Calculated properties

r²SCAN+rVV10 gives K2Sc4SnS8 in C2/m a unit-cell volume of 682.8 Å³, a number of atoms in the cell of 30 and a volume per atom of 22.76 Å³. PBEsol gives Li2PtSb in F-43m, No. 216 a unit-cell volume of 247.4 Å³, a number of atoms in the cell of 16 and a volume per atom of 15.46 Å³. BEEF-vdW predicts that TiTa3V2N6 in R32 has a unit-cell volume (hexagonal axes, Z = 3) of 358.5 Å³. r²SCAN+rVV10 gives α-MnS in Fm-3m, No. 225 a unit-cell volume (8 atoms) of 136.2 Å³. r2SCAN predicts that Na4CuAgAs2 in C2/m, No. 12 has a unit-cell volume of 346.7 Å³, a number of formula units Z of 2 and a volume per atom of 21.67 Å³. MACE-MPA-0 (machine-learned potential) gives NbC in F-43m, No. 216 a unit-cell volume of 113.2 Å³, a number of atoms in the cell of 8 and a volume per atom of 14.15 Å³. r2SCAN gives Mg3ZnO4 in Imm2, No. 44 a unit-cell volume of 176.7 Å³ and a number of formula units Z of 2. r2SCAN gives V4Si in C2/c, No. 15 a unit-cell volume of 1030 Å³ and a number of formula units Z of 16. MACE-MPA-0 (machine-learned potential) predicts that TaNbCo3Ga in P-6m2, No. 187 has a unit-cell volume of 158.2 Å³ and a number of formula units Z of 2. r2SCAN gives Ti2Ni3Pd3 in C222, No. 21 a unit-cell volume of 212.0 Å³ and a number of formula units Z of 2. r²SCAN+D3(BJ) gives ZnAlNO in Pca21 a unit-cell volume of 174.5 Å³ and a number of atoms in the cell of 16. PBEsol gives Bi3PS2 in Immm a unit-cell volume (Z = 2) of 292.7 Å³. PBEsol gives half-Heusler TaFeSb in F-43m a unit-cell volume (12 atoms) of 204.2 Å³. MACE-MPA-0 (machine-learned potential) gives MgSn3 in I4/mmm, No. 139 a unit-cell volume (8 atoms) of 207.6 Å³. PET-MAD-S 1.6 (machine-learned potential) predicts that Sr2Mg2AgAu3Zn2 in C2, No. 5 has a unit-cell volume of 446.1 Å³ and a number of formula units Z of 2. r2SCAN gives CaLa2ZrO6 in Ibca, No. 73 a unit-cell volume (Z = 8) of 1284 Å³.